First-principles data

| Crystal | Space group | Case | Theory | Remark | Result | experiment |
|---|---|---|---|---|---|---|
| γ-iron disilicide | - | double counting: fixed, kelvin: 600 | r²SCAN+DMFT at 600 K with a fixed double counting, paramagnetic | - | paramagnet's gap by DMFT 0.0 eV | FeSi2 (orthorhombic β, Cmce): band gap = 0.85 eV (298 K, direct) |
| Tl2AgCeCl6 | P21/c | - | r²SCAN+U | - | electrons per atom (filled shells, Ce 4f) 1.2; band centre from the valence band top (filled shells, Ce 4f) -0.16 eV; electrons per atom (filled shells, Cl 3p) 5.4; band centre from the valence band top (filled shells, Cl 3p) -3.12 eV | - |
| NiCoCaB2 | I-4m2, no. 119 | - | r2SCAN | - | absorption of a small sphere in water (400 to 700 nm) 21 μm²/μm³; absorption of a small sphere in water (700 to 1350 nm) 7.9 μm²/μm³ | - |
| ordered Hg0.4Zn0.6S0.4Se0.6 | R3m, no. 160 | - | r2SCAN | - | lowest optical phonon at the zone centre (negative if imaginary) 19.92 cm⁻¹ | - |
| Ag2RhNb | P4/mmm, no. 123 | in the unit cell of NbRhCo2 | PET-OMAD-S (machine-learned potential) | - | shear modulus (Hill average) 114.4 GPa; Young's modulus (Hill average) 319.9 GPa; elastic constant C11 626.5 GPa; elastic constant C12 413.4 GPa; elastic constant C13 509.0 GPa; elastic constant C33 611.0 GPa | - |
| hexagonal gallium sesquisulfide | - | N_S, at (0.0, 0.35, 0.87) on Wyckoff site 6a, growth optimized to form this defect | r²SCAN with HSE06 band edges | further charges may be stable | formation energy with Fermi level at valence band top (charge 0) 2.25 eV; formation energy with Fermi level at valence band top (charge -1) 2.88 eV | - |
| AlCu5Mn | P4/mmm, no. 123 | - | PBEsol+DMFT | not the ground state | largest lasting moment of a d shell in the paramagnet 3.466 μB; largest instantaneous moment of a d shell 3.602 μB | - |
| HgSrSi | P63/mmc, no. 194 | uniaxial strain ∥ [0001]: +2.4%, transverse dimensions constant | PET-MAD-S 1.6 (machine-learned potential) | - | lowest optical phonon at the zone centre (negative if imaginary) 38.77 cm⁻¹ | - |
| Al6NaRb2F21 | C2, no. 5 | Al_Na | r²SCAN with HSE06 band edges | further charges may be stable; By its imaginary polar vibration the perfect crystal would distort at 0 K, and these numbers are for the undistorted form | transition level above valence band (+2/0) 7.58 eV; transition level below conduction band (+2/0) 1.98 eV | - |
| TiMg15 | P-6m2, no. 187 | - | r2SCAN | - | mean Bader charge (Mg) 0.35 e; mean Bader charge (Ti) -5.12 e | - |
| AlLiNa2P2 | Cmce, no. 64 | - | r2SCAN | - | elastic constant (C44) 26.3 GPa; elastic constant (C55) 48.2 GPa; elastic constant (C66) 25.7 GPa | - |
| PtCo2 | Immm, no. 71 | - | r2SCAN | - | net magnetic moment 1.45 μB per atom | - |